[HSE06 hybrid DFT] Cs₂Mg₃Te₄ (Ibam, #72) (remark: with a line 95% as strong at 222 cm⁻¹): HSE06 frequency of the strongest IR mode = 215 cm⁻¹